Calculated properties

Q: What does r2SCAN shifted to the HSE06 gap + SOC give for KTlZnBr4 [P21/m]?
A: The refractive index for 589 nm light polarised parallel to the b-axis is 1.94, the refractive index n at 589 nm for polarisation normal to (100) is 1.96 and the refractive index for 589 nm light polarised parallel to the c-axis is 2.01.

Task: estimate the r2SCAN shifted to the HSE06 gap result for BeLi6O4 [P63mc].
Answer: n⊥c (λ = 589 nm) 1.65 and refractive index for 589 nm light polarised parallel to the c-axis 1.64

Q: What does r2SCAN+U+rVV10 shifted to the HSE06 gap give for Cl8MnSr2Tl [P2/m]?
A: The refractive index (589 nm, 31° from c) is 1.76, the refractive index for 589 nm light polarised parallel to the b-axis is 1.93 and the refractive index for 589 nm light polarised at an angle of 33° to the a-axis is 2.07.

Task: estimate the r2SCAN+rVV10 shifted to the HSE06 gap result for Ce2Cs2PaSe6 [C2/m].
Answer: refractive index along c* at a wavelength of 589 nm 2.15, refractive index for 589 nm light polarised parallel to the b-axis 2.44 and index of refraction along a at a wavelength of 589 nm 2.46

Task: estimate the r2SCAN+rVV10 shifted to the HSE06 gap result for PdSBr2 [P-1].
Answer: refractive index for 589 nm light polarised at an angle of 25° to the a-axis 2.66, refractive index at 589 nm for light polarized at 36° to b 2.99 and refractive index (589 nm, 28° from c) 3.40

Task: estimate the r2SCAN shifted to the HSE06 gap + SOC result for BiBrMg2 [Cmcm].
Answer: index of refraction along a at a wavelength of 589 nm 3.68, refractive index for 589 nm light polarised parallel to the b-axis 2.61 and refractive index for 589 nm light polarised parallel to the c-axis 3.10

Q: What does r2SCAN+rVV10 shifted to the HSE06 gap give for C22H28Cd2Cl2N4O6 [P-1]?
A: The refractive index for 589 nm light polarised at an angle of 26° to the a-axis is 1.54, the refractive index (589 nm, 45° from c) is 1.76 and the refractive index at 589 nm for light polarized at 23° to b is 1.85.

Q: What does r2SCAN+rVV10 shifted to the HSE06 gap give for MoTe8W3 [P-6m2]?
A: The n⊥c (λ = 589 nm) is 4.97 and the refractive index for 589 nm light polarised parallel to the c-axis is 3.87.

Task: estimate the r2SCAN shifted to the HSE06 gap result for Li6MnS4 [P42/nmc].
Answer: n⊥c (λ = 589 nm) 2.03 and refractive index for 589 nm light polarised parallel to the c-axis 2.00

Task: estimate the r2SCAN shifted to the HSE06 gap result for K3AgF4 [I4/mmm].
Answer: n⊥c (λ = 589 nm) 1.50 and refractive index for 589 nm light polarised parallel to the c-axis 1.49

Q: What does r2SCAN+U shifted to the HSE06 gap give for VF3 [I41/a]?
A: The n⊥c (λ = 589 nm) is 1.51 and the refractive index for 589 nm light polarised parallel to the c-axis is 1.50.
Experiment gives VF3 (R-3c) a refractive index of 1.536 (at 589 nm, in the basal plane) and a refractive index of 1.544 (at 589 nm, along c).

Task: estimate the r2SCAN shifted to the HSE06 gap result for MgNb2O9Pb3 [Cm].
Answer: refractive index for 589 nm light polarised parallel to the c-axis 2.38, refractive index for 589 nm light polarised parallel to the b-axis 2.47 and index of refraction along a at a wavelength of 589 nm 2.47
In the lab, MgNb2O9Pb3 (cubic perovskite, Pm-3m) shows a refractive index of 2.56 (at 633 nm, 298 K). In the lab, MgNb2O9Pb3 (perovskite, Pm-3m) shows a refractive index of 2.56 (single crystal).

Task: estimate the r2SCAN shifted to the HSE06 gap result for CsF6NpRb2 [C2/m].
Answer: refractive index for 589 nm light polarised parallel to the b-axis 1.47, refractive index (589 nm, nearly ⊥ ab plane) 1.47 and refractive index for 589 nm light polarised at an angle of 8° to the a-axis 1.51

Task: estimate the r2SCAN+rVV10 shifted to the HSE06 gap result for Cl2I4Tl2Zr [C2/m].
Answer: refractive index for 589 nm light polarised at an angle of 29° to the a-axis 2.40, refractive index for 589 nm light polarised parallel to the b-axis 2.54 and refractive index (589 nm, 11° from c) 2.56

Q: What does r2SCAN shifted to the HSE06 gap give for BeH5Rb3 [I4/mcm]?
A: The n⊥c (λ = 589 nm) is 1.66 and the refractive index for 589 nm light polarised parallel to the c-axis is 1.68.

Task: estimate the r2SCAN+rVV10 shifted to the HSE06 gap result for alpha-HIO3.
Answer: index of refraction along a at a wavelength of 589 nm 2.07, refractive index for 589 nm light polarised parallel to the b-axis 2.18 and refractive index for 589 nm light polarised parallel to the c-axis 2.13
Experimentally, it has a refractive index of 1.98 (α, at 633 nm) and a refractive index of 1.96 (α, single crystal, at 633 nm, along c).